Computed values

r²SCAN with HSE06 band edges predicts that sulfur replacing fluorine (S_F) in orthorhombic BeF4H5LiN2 (Pna2_1, #33) (site 4a at 0.2 0.89 0.8) has a zero phonon line (electron capture at charge 0) of 4.58 eV, a relaxation energy (electron capture at charge 0) of 1.40 eV, a mean phonon energy (electron capture at charge 0) of 125 meV, a classical barrier to nonradiative capture (electron capture at charge 0) of 1.81 eV, an emission peak if radiative (electron capture at charge 0) of 3.18 eV and an emission width at 300 K (electron capture at charge 0) of 0.99 eV. r²SCAN with HSE06 band edges predicts that interstitial H in Y2Mo3O12 (Pba2) has a zero phonon line (hole capture at charge 0) of 4.15 eV, a relaxation energy (hole capture at charge 0) of 1.19 eV, a mean phonon energy (hole capture at charge 0) of 77 meV, a lower bound on the Huang Rhys factor (hole capture at charge 0) of 15.5, a classical barrier to nonradiative capture (hole capture at charge 0) of 1.83 eV and an emission peak if radiative (hole capture at charge 0) of 2.95 eV. r²SCAN with HSE06 band edges gives the aluminum vacancy (V_Al) in monoclinic AlCaFO4Si (C2/c, #15) (remark: further charges may be stable) a zero phonon line (electron capture at charge -2) of 4.00 eV, a relaxation energy (electron capture at charge -2) of 1.39 eV, a mean phonon energy (electron capture at charge -2) of 71 meV, a lower bound on the Huang Rhys factor (electron capture at charge -2) of 19.5, a classical barrier to nonradiative capture (electron capture at charge -2) of 1.22 eV and an emission peak if radiative (electron capture at charge -2) of 2.61 eV. r²SCAN with HSE06 band edges gives lithium replacing strontium (Li_Sr) in hexagonal O9Si3SnSr (P-6c2, #188) (remark: further charges may be stable) a zero phonon line (electron capture at charge 0) of 4.05 eV, a relaxation energy (electron capture at charge 0) of 1.41 eV, an emission peak if radiative (electron capture at charge 0) of 2.64 eV and an emission width at 300 K (electron capture at charge 0) of 0.82 eV.